crystal  symmetry  system  functional  remark  result
ScAlPAs  Cc, No. 9  -  GGA-PBEsol  -  average volume per atom 24 Å^3/atom
glaserite-type Na3Fe(PO4)2  -  -  r2SCAN+U  -  computed direct gap Eg^dir 2.72 eV
Sc2CuGa  P4/mmm, No. 123  -  PET-OMAD-S (machine-learned potential)  -  enthalpy of formation -0.5 eV atom⁻¹
Li2SrRu2O7  I4/mmm, No. 139  -  r²SCAN  -  largest sphere-integrated spin magnetisation 1.28 μ_B
pentasodium aluminate (Na5AlO4)  Pbca, No. 61  -  r²SCAN  -  density of states effective mass for electrons 0.42 m_0; conduction band effective density of states Nc at 300 K 6.9e+18 per cm³; energy separation to the next conduction band 0.45 eV; mh 26 m_0; hole density-of-states effective mass 25 m_0; effective density of states in the valence band at 300 K 3.1e+21 per cm³
(031)-oriented NbI2Br2 surface  Immm, No. 71  -  r2SCAN+rVV10  -  surface energy per unit area 0.1 J m⁻²
LaPt2ZnSi  P4/nmm, No. 129  -  r²SCAN  -  shortest Pt–Si distance 2.41 Å; shortest Pt–Zn distance 2.63 Å; shortest La–Pt distance 3.18 Å
CdC12N2H10Br2  P-1  -  HSE  -  computed band gap 3.2 eV
La12Cu5AlSi3Se9S19  P1  -  rev-vdW-DF2  -  enthalpy of formation -1.6 eV atom⁻¹
Ba2Au5Sb3  Ibam  -  r2SCAN+rVV10  -  Ba-5d N(EF) per eV per Ba atom 0.36; Au-5d N(EF) per eV per Au atom 0.092; Sb-5s N(EF) per eV per Sb atom 0.033; Sb-5p N(EF) per eV per Sb atom 0.43
ZrPtS2Se2  P-3m1, No. 164  substitutional Bi on the Se site (Bi_Se), 1 in 8  rVV10  -  energy of substitution 0.9 eV
BaSrGeS4  P21/m, No. 11  vacancy on the Ge sublattice (V_Ge)  r2SCAN+rVV10 with HSE06 band edges  By its imaginary polar vibration the perfect crystal would distort at 0 K, and these numbers are for the undistorted form  E(2+/0) - E_VBM 1.28 eV; E_CBM - E(2+/0) 2.26 eV; E(0/2-) - E_VBM 1.62 eV; E_CBM - E(0/2-) 1.92 eV; E(2-/4-) - E_VBM 2.32 eV; E_CBM - E(2-/4-) 1.22 eV
Nb3Ru5  Cmmm  -  r²SCAN  -  interband ε2 at 3 eV 34; interband ε2 at 5 eV 15
Ni9In2Sb  P-3m1, No. 164  -  BEEF-vdW  -  net magnetic moment μ 0.1 μB per atom
Au4SiBi  Cmcm, No. 63  -  r²SCAN  -  electronic density of states N(EF) with SO coupling 0.36 per eV per atom
rutile zinc fluoride  P42/mnm, No. 136  mobile holes (h⁺)  HSE06 + spin-orbit coupling  -  thermoelectric power at 900 K and a carrier density of 1e+18 cm⁻³ 910 μV K⁻¹; thermoelectric power at 900 K and a carrier density of 1e+19 cm⁻³ 712 μV K⁻¹; thermoelectric power at 900 K and a carrier density of 1e+20 cm⁻³ 513 μV K⁻¹; thermoelectric power at 900 K and a carrier density of 1e+21 cm⁻³ 314 μV K⁻¹
AgIn2SbTe2  Cmc21  Sn on In's site, in the growth that favours it most  r2SCAN+rVV10 with HSE06 band edges  -  formation energy ΔEf with the Fermi level at the center of the bandgap 0.73 eV
Ba3Nb2O2(PO4)4  P-1, No. 2  substitutional C on the O site (C_O), site 2i at 0.05 0.19 0.22  HSE  further charges may be stable  E(4+/3+) - E_VBM 1.98 eV; E_CBM - E(4+/3+) 2.91 eV; E(3+/2+) - E_VBM 2.25 eV; E_CBM - E(3+/2+) 2.65 eV; E(2+/1+) - E_VBM 2.76 eV; E_CBM - E(2+/1+) 2.13 eV
GaV2O4  I41md, No. 109  -  r2SCAN+U  -  maximum altermagnetic splitting ΔE_max 0.33 eV; mean altermagnetic spin-splitting energy ⟨ΔE⟩ 0.049 eV
CuCd2AlS4  I-4, No. 82  temperature: 300, mass of: Cd, mass: 200.6  Boltzmann equation in r2SCAN, with Cd's mass set to 200.6  -  relative coherence contribution to the lattice thermal conductivity at 300 K (BTE, r2SCAN, one element's mass changed) 1.92 %; four-phonon contribution to the total scattering rate of heat-carrying phonons at 300 K with one element's mass modified (BTE, r2SCAN) 17.9 %; κ-weighted median phonon MFP at 300 K with mass substitution on one element (Boltzmann transport, r2SCAN meta-GGA) 199.6 nm; lattice thermal conductivity along the a axis at 300 K from the Boltzmann transport equation in r2SCAN with the atomic mass of one element changed 4.92 W/m-K; κL along b at 300 K (r2SCAN, phonon BTE, modified mass for one element) 4.92 W/m-K; phonon thermal conductivity in the c direction at 300 K from the BTE with r2SCAN force constants and one element assigned a different mass 3.86 W/m-K
monoclinic lanthanum tantalate  -  mobile holes (h⁺)  HSE06 + spin-orbit coupling  -  thermoelectric power at 600 K and a carrier density of 1e+18 cm⁻³ 811 μV K⁻¹; thermoelectric power at 600 K and a carrier density of 1e+19 cm⁻³ 612 μV K⁻¹; thermoelectric power at 600 K and a carrier density of 1e+20 cm⁻³ 415 μV K⁻¹; thermoelectric power at 600 K and a carrier density of 1e+21 cm⁻³ 225 μV K⁻¹
Au4Sn2BiSb  Cccm, No. 66  -  GGA-PBEsol  -  computed band gap 0.0 eV
CuCrSe2  R3m  -  HSE  -  wavenumber of the lowest-lying optical phonon at the Brillouin zone centre (negative if imaginary) 72.36 cm⁻¹
MgRhCuGa  Pmmm, No. 47  -  GGA-PBEsol  -  enthalpy of formation -0.4 eV atom⁻¹
TiV2Ru  Immm, No. 71  -  r²SCAN  -  worst-axis resistivity scaling figure of merit ρ0 × λ 15.7 ×10⁻¹⁶ Ω m²
V2MoO8  Cmm2, No. 35  -  r2SCAN+rVV10  -  c-axis hole effective mass 1.0 m_0; hole effective mass along [100] 2.4 m_0; effective hole mass parallel to b 47 m_0
sodium dithiophosphate (Na3PO2S2)  Pbca, No. 61  -  r2SCAN shifted to the HSE06 gap  -  direct absorption edge (α = 1 μm⁻¹) 4.93 eV; computed optical absorption onset relative to Eg 0.28 eV; direct absorption edge (α = 10 μm⁻¹) 5.46 eV; coefficient of direct absorption for 589 nm light 0.00 per μm; maximum theoretical PV efficiency for a 0.5-micrometer-thick absorber (direct absorption only) 0.0 %
magnesium selenate (MgSeO4)  Pnma, No. 62  interstitial O (O_i), in equilibrium with the phases into which the crystal would decompose  r2SCAN with HSE06 band edges  -  E_f(q = +2, EF = E_VBM) 0.03 eV; E_f(q = +1, EF = E_VBM) 1.04 eV; E_f(q = 0, EF = E_VBM) 2.66 eV; E_f(q = -1, EF = E_VBM) 6.61 eV; E_f(q = -2, EF = E_VBM) 10.03 eV
ordered ScTe0.5Se0.5  P-6m2, No. 187  -  r²SCAN  -  hyperbolic window width 0.00 eV; average imaginary part of the interband relative permittivity (800–2500 nm) 20
β-Al2TiO5  Cmcm  +1.5% biaxial strain in the (100) plane, other dimensions held  r²SCAN  -  ⟨dNN⟩ 1.863 Å; shortest O–neighbor distance in the first coordination shell 1.845 Å; longest center-to-vertex distance in the O coordination polyhedron 2.177 Å
TlCdFe2Cl8  P1, No. 1  -  HSE  -  maximum absolute local magnetic moment on Fe (atomic-sphere integration) 3.92 μ_B; maximum absolute local magnetic moment on Cl (atomic-sphere integration) 0.18 μ_B
La2Pd2Si  Immm  -  r²SCAN  -  unsigned quadrupole coupling constant (QCC) of Pd 337 MHz; highest-frequency Pd NQR line 101 MHz; principal EFG component Vzz at the Si site -1.85 ×10²¹ V/m²; silicon electric field gradient (EFG) asymmetry parameter 0.44